crystal	space group	theory	result
GeCSi₆	#8	r2SCAN	conventional cell volume 289.3 Å³; number of formula units Z 2
HfWO₄	#12	r²SCAN+rVV10	unit cell volume (24 atoms) 272.6 Å³
tetragonal SrHfO3	I4/mcm	PBEsol	unit cell volume 270.1 Å³; number of formula units Z 4
Ag3Au3Sn2	Pm	PBEsol	conventional cell volume 146.4 Å³; number of formula units Z 1
Ca₂Mn₂Ge₂C	#12	PET-OMat-S (machine-learned potential)	unit-cell volume 242.8 Å³; number of atoms in the cell 14
Pb₂SSe	#166	PBE	cell volume (hexagonal axes, 12 atoms) 342.6 Å³; volume per atom 28.55 Å³
InCl₃	#12	optB88-vdW	volume of the conventional unit cell (16 atoms) 427.8 Å³; volume per atom 26.74 Å³
TiV₂MoSi₂	#6	HSE06	conventional cell volume (Z = 1) 82.55 Å³